Computed values

r²SCAN + spin-orbit coupling gives PbZnYb in P6₃mc (remark: The undoped crystal's own electrons and holes change the coefficient by 10 μV/K or more up to 10²¹ per cm³ at 300 K, up to 10²¹ at 600 K and up to 10²¹ at 900 K, and the second set's often at heavier doping and lower temperature too. Those values, of which some even have their sign reversed, hang on the overlap, and on giving electrons and holes the same relaxation time. r2SCAN can close a real gap) a thermoelectric power of the undoped crystal parallel to the a axis at 300 K of -60 μV/K, a thermoelectric power of the undoped crystal parallel to the a axis at 600 K of -70 μV/K, a thermoelectric power of the undoped crystal parallel to the a axis at 900 K of -70 μV/K, a Seebeck coefficient along c at zero doping and T = 300 K of -42 μV/K, a Seebeck coefficient along c at zero doping and T = 600 K of -62 μV/K and a Seebeck coefficient along c at zero doping and T = 900 K of -62 μV/K.

GGA-PBEsol gives the (010) surface of KAuSe in Cmcm (8.1 Å film) a conduction band minimum below the vacuum level of 2.49 eV.

r²SCAN+rVV10 gives electron self-trapping in HfAgKTe₂Se in P2₁/m (remark: no self-trapped carrier was found) a self-trapping energy E_ST of 0.00 eV.

r²SCAN+D3(BJ) predicts that PNCl2 in Cmc21 has a computed E_gap of 4.89 eV.

r²SCAN+rVV10 with HSE06 band edges predicts that Sn_{In} in In₂AgSbTe₂ in Cmc2₁ has an ε(0/+) − E_v of 0.26 eV, an E_c − ε(0/+) of 0.21 eV, an ε(−/0) − E_v of 0.31 eV and an E_c − ε(−/0) of 0.16 eV.

r²SCAN predicts that CoNi4Si10 in C2/m has a N(E) within ~0.4 eV of E_F of 0.200 states/eV per atom.

WC predicts that Zn₃CaSr₂Ba₆ in Cmm2 (remark: doubtful: it includes the strain energy of another functional's geometry) has an E_f of -0.05 eV/atom.

r²SCAN shifted to the HSE06 gap gives lithium hexathiohypodiphosphate (Li₄P₂S₆) in P3̄m1 a n_o(589 nm) of 2.44 and a n (E ∥ c, λ = 589 nm) of 2.19.

GGA-PBEsol predicts that Ni substituting for Si in Cr4Al13Si4 in I-4m2 (1 in 8) has a N(E) within ~0.4 eV of E_F of 0.398 states/eV per atom, a total spin moment m_s of the cell of 0.000 Bohr magnetons and a largest local magnetic moment (spin contribution) of 0.000 Bohr magnetons.

r²SCAN gives Hf6RuIn2 in P-62m an E_f of -0.30 eV/atom.

r²SCAN gives Sn₃Rh₂NiSc₂La in Amm2 a CIELAB lightness L* of 77, a CIELAB a* of 2, a CIELAB b* of 0.00 and a C* (CIELAB color) of 2.

r²SCAN+rVV10 gives a-Y₂O₃-Al₂O₃-SiO₂ (molar ratio 12.2:22:65.8) (remark: a learned potential made the glass) a density ρ of 3.08 g/cm3.